Calculated properties

At the HSE06 level, a vacant Cu site in CuInW2O8 (C2/c) shows a (0/-) CTL above the VBM of 0.09 eV and a (0/-) CTL below the CBM of 1.59 eV.
At the r²SCAN level, MgPd8Ga2 (C2/m) shows an unscreened plasma frequency of 4.62 eV, an rms electron group velocity at E_F of 5.74 ×10⁵ m/s, a bulk resistivity × electron mean free path of 14.4 ×10⁻¹⁶ Ω m², a smallest principal plasma frequency of 4.18 eV, a largest intraband plasma frequency of 5.11 eV and a ρ_0λ along the best axis of 12.4 ×10⁻¹⁶ Ω m².
According to r2SCAN + SOC, n-type conduction in Y3ScO6 (Ia-3) has a thermopower at room temperature for a doping level of 1e+18 cm⁻³ of -448 μV/K, a thermopower at room temperature for a doping level of 1e+19 cm⁻³ of -254 μV/K, a thermopower at room temperature for a doping level of 1e+20 cm⁻³ of -94 μV/K and a thermopower at room temperature for a doping level of 1e+21 cm⁻³ of -26 μV/K.
According to r2SCAN shifted to the HSE06 gap, AcSnRuO6 (P-31c) has an absorption threshold for vertical transitions at α = 1 μm⁻¹ of 2.89 eV, a calculated energy difference ΔE (absorption onset minus band gap) of 0.21 eV, an absorption threshold for vertical transitions at α = 10 μm⁻¹ of 3.16 eV, a linear absorption coefficient (direct transitions, 589 nm) of 0.00 per μm and a photovoltaic efficiency limit of a 0.5 μm film from direct optical transitions of 5.5 %.